Calculated properties

C11H10ClCuN3O2 in P-1, triclinic / r²SCAN+rVV10 / elastic constant C44: 12.0 GPa / elastic constant C55: 5.0 GPa / elastic constant C66: 10.6 GPa / elastic constant C14: -1.7 GPa / elastic constant C15: 0.3 GPa / elastic constant C16: -1.0 GPa
AlFe2GaRh2Ti2 in P-4m2, tetragonal, +2.25% shear strain between [100] and [001] / GGA-PBEsol / energy relative to the unstrained structure: 2.455 meV/atom / τ: 2.725 GPa
Cs5IO6 in C2/m, monoclinic / r2SCAN meta-GGA / per-atom electron population of the occupied Cs(5p) states: 5.9 / band center ε_5p − E_VBM of occupied Cs states: -8.02 eV / per-atom electron population of the occupied I(5p) states: 1.5 / band center ε_5p − E_VBM of occupied I states: -5.29 eV / per-atom electron population of the occupied O(2p) states: 5.2 / band center ε_2p − E_VBM of occupied O states: -1.59 eV
Heusler TiRu2Sn in Fm-3m / GGA-PBEsol (remark: without LO-TO splitting) / highest-frequency Γ mode without LO–TO splitting: 228 cm^-1
InMg3N in Pm-3m, cubic / r2SCAN meta-GGA / ε_1 at 633 nm: -11 / absorptive part ε_2 of the complex permittivity for 633 nm light: 10
GeHf3Ru3Si2 in P-62m, hexagonal / r2SCAN meta-GGA / imaginary part of the interband dielectric function at 0.5 eV: 21 / imaginary part of the interband dielectric function at 0.75 eV: 26 / imaginary part of the interband dielectric function at 1 eV: 28 / imaginary part of the interband dielectric function at 1.25 eV: 21 / imaginary part of the interband dielectric function at 1.5 eV: 18 / imaginary part of the interband dielectric function at 2 eV: 22
STAS (Al3O14Si2Sr3Ta), hole carriers / r²SCAN with spin–orbit coupling / thermopower at 900 K for a doping level of 1e+18 cm⁻³: 815 uV/K / thermopower at 900 K for a doping level of 1e+19 cm⁻³: 617 uV/K / thermopower at 900 K for a doping level of 1e+20 cm⁻³: 418 uV/K / thermopower at 900 K for a doping level of 1e+21 cm⁻³: 219 uV/K
BiO2Se in P4/nmm, tetragonal / r²SCAN+rVV10 / atomic volume: 17 Å³ per atom
Ba2Pt3InGa4 in P-4m2 / r2SCAN meta-GGA / Fermi-level DOS including spin-orbit effects: 0.54 per eV per atom
Ca2ZnN2 in I4/mmm, Li on Zn's site, in the growth that favours it most / r²SCAN with HSE06 band edges / formation energy ΔE_f with the Fermi level at the center of the bandgap: 0.92 eV
Bi8Se3 in R-3m, rhombohedral / r²SCAN+D4 / shear modulus G: 18 GPa / elastic modulus: 46 GPa
BiNb6Ta in Pm-3, cubic / r2SCAN meta-GGA / DOS(E_F): 0.48 per eV per atom
TaNbNiPd in P4mm / r2SCAN meta-GGA / principal component of the electric field gradient at the tantalum site: 8.78 ×10²¹ V/m² / Ta quadrupolar asymmetry parameter η_Q: 0.00 / abs(C_Q) for Ta: 673 MHz / maximum tantalum nuclear quadrupole resonance (NQR) frequency: 144 MHz / principal component of the electric field gradient at the niobium site: 1.89 ×10²¹ V/m² / Nb quadrupolar asymmetry parameter η_Q: 0.00
AlCu3 in Pmmm, orthorhombic / r2SCAN meta-GGA / bulk modulus: 149 GPa
Nb2Ta2Ti in C2/m, monoclinic / r2SCAN meta-GGA / per-atom electron population of the occupied Ti(3d) states: 2.8 / Ti 3d-band center vs. E_F (occupied states): -1.22 eV / per-atom electron population of the occupied Ta(5d) states: 4.0 / Ta 5d-band center vs. E_F (occupied states): -1.74 eV / per-atom electron population of the occupied Nb(4d) states: 4.4 / Nb 4d-band center vs. E_F (occupied states): -1.60 eV
B2FeGeO6 in P-1, triclinic, at 600 K / r²SCAN+U / intragrain lattice thermal conductivity along a for a grain size of 100 nm: 6.9 W m-1 K-1 / b-axis lattice thermal conductivity of a single 100 nm grain: 6.8 W m-1 K-1 / grain-interior phonon thermal conductivity parallel to c at 100 nm grain size: 4.5 W m-1 K-1
Zr3MnGa3 in C2/m / r2SCAN meta-GGA / zirconium 4d density of states at the Fermi energy per eV per zirconium atom: 0.71 / manganese 3d density of states at the Fermi energy per eV per manganese atom: 0.46 / gallium 4s density of states at the Fermi energy per eV per gallium atom: 0.009 / gallium 4p density of states at the Fermi energy per eV per gallium atom: 0.16
Pt8Ta in I4/mmm, tetragonal / GGA-PBEsol / E_form: -0.4 eV atom⁻¹
AlAsBiO6 in P-31c, trigonal, hole carriers / HSE06 with spin–orbit coupling / thermopower at 600 K for a doping level of 1e+18 cm⁻³: 5 uV/K / thermopower at 600 K for a doping level of 1e+19 cm⁻³: 5 uV/K / thermopower at 600 K for a doping level of 1e+20 cm⁻³: 7 uV/K / thermopower at 600 K for a doping level of 1e+21 cm⁻³: 24 uV/K
indium monoantimonide-I / r²SCAN+rVV10 / α_V/3 at 1000 K: 5.4 ppm/K / α_V/3 at 1300 K: 5.4 ppm/K
Cl6CsGaPb in P312, trigonal / GGA-PBEsol / wavenumber of the lowest-lying optical phonon at the Brillouin zone centre (negative if imaginary): -28.97 cm^-1 / average electronic part of the relative permittivity: 2.971 / directionally averaged long-wavelength refractive index: 1.724 / signed birefringence (n_ε − n_ω): -0.184
Ba2CoNbO6 in I4/mmm, tetragonal, at 600 K / r²SCAN+U / cubic anharmonic force as a percentage of the harmonic force at classical thermal displacements: 22 / percentage contribution of four-phonon processes to the scattering of heat-carrying phonons: 16 / coherences' conductivity κ_C as a percentage of total lattice thermal conductivity: 24
magnesium pyrovanadate (Mg2V2O7) in C2/m, monoclinic / PET-MAD-S 1.6+D3(BJ) (machine-learned potential) / wavenumber of the lowest-lying optical phonon at the Brillouin zone centre (negative if imaginary): 98.62 cm^-1
CoIrMnW in Pmmm, orthorhombic / r2SCAN meta-GGA / magnitude of the W spin magnetic moment with spin-orbit coupling: 0.44 μ_B / magnitude of the Mn spin magnetic moment with spin-orbit coupling: 2.73 μ_B / magnitude of the Co spin magnetic moment with spin-orbit coupling: 1.28 μ_B / total spin magnetic moment with spin-orbit coupling: 0.92 μB per formula unit